| Compound | Symmetry | Method | Result |
|---|---|---|---|
| TlBSe3 | Cc | r2SCAN meta-GGA | field gradient Vzz (Tl) 4.33 ×10²¹ V/m²; field gradient's asymmetry (Tl) 0.93; field gradient Vzz (B) -0.31 ×10²¹ V/m²; field gradient's asymmetry (B) 0.52; quadrupole coupling size (B) 0.303 MHz; highest NQR line (B) 0.158 MHz |
| USiAsO | Pmmn, no. 59 | r2SCAN meta-GGA | field gradient Vzz (Si) -1.10 ×10²¹ V/m²; field gradient's asymmetry (Si) 0.69; field gradient Vzz (As) -7.19 ×10²¹ V/m²; field gradient's asymmetry (As) 0.35; quadrupole coupling size (As) 54.0 MHz; highest NQR line (As) 27.6 MHz |
| Zr2RhIr3Si4 | P-4m2, no. 115 | r2SCAN meta-GGA | field gradient Vzz (Zr) 4.75 ×10²¹ V/m²; field gradient's asymmetry (Zr) 0.09; quadrupole coupling size (Zr) 20.2 MHz; highest NQR line (Zr) 6.05 MHz; field gradient's asymmetry (Rh) 0.00 |
| Hf6Ru5Rh | Immm, no. 71 | r2SCAN meta-GGA | field gradient Vzz (Rh) -1.54 ×10²¹ V/m²; field gradient's asymmetry (Rh) 0.13 |
| Na2LiCuO2 | P42/mnm | r2SCAN meta-GGA | field gradient Vzz (O) 4.59 ×10²¹ V/m²; field gradient's asymmetry (O) 0.21; quadrupole coupling size (O) 2.84 MHz; highest NQR line (O) 0.845 MHz |
| IrIn3F | Cmmm, no. 65 | r2SCAN+rVV10 | field gradient Vzz (F) 4.38 ×10²¹ V/m²; field gradient's asymmetry (F) 0.03 |
| Hf3Au2Al | Fd-3m, no. 227 | r2SCAN meta-GGA | field gradient Vzz (Al) 0.40 ×10²¹ V/m²; field gradient's asymmetry (Al) 0.00 |
| Na3MnSiO4(BO3) | P21/m, no. 11 | r2SCAN+U | field gradient Vzz (B) 2.53 ×10²¹ V/m²; field gradient's asymmetry (B) 0.42; quadrupole coupling size (B) 2.48 MHz; highest NQR line (B) 1.28 MHz |
| Sc2Pt2Sn | P4/mbm, no. 127 | r2SCAN meta-GGA | field gradient Vzz (Sc) 4.20 ×10²¹ V/m²; field gradient's asymmetry (Sc) 0.28; quadrupole coupling size (Sc) 22.3 MHz; highest NQR line (Sc) 4.75 MHz; field gradient Vzz (Sn) 8.80 ×10²¹ V/m²; field gradient's asymmetry (Sn) 0.00 |
| AgIn2Sn | P4/mmm, no. 123 | r2SCAN meta-GGA | field gradient Vzz (Sn) 4.75 ×10²¹ V/m²; field gradient's asymmetry (Sn) 0.00 |
| C8H15ClFNO4 | P-1 | r2SCAN+rVV10 | field gradient Vzz (N) 1.97 ×10²¹ V/m²; field gradient's asymmetry (N) 0.06; quadrupole coupling size (N) 0.974 MHz; highest NQR line (N) 0.744 MHz; field gradient Vzz (Cl) 2.36 ×10²¹ V/m²; field gradient's asymmetry (Cl) 0.76 |
| La2ScSn2 | P4/mbm, no. 127 | r2SCAN meta-GGA | field gradient Vzz (La) 5.30 ×10²¹ V/m²; field gradient's asymmetry (La) 0.12; quadrupole coupling size (La) 26.4 MHz; highest NQR line (La) 5.64 MHz; field gradient Vzz (Sc) 3.19 ×10²¹ V/m²; field gradient's asymmetry (Sc) 0.00 |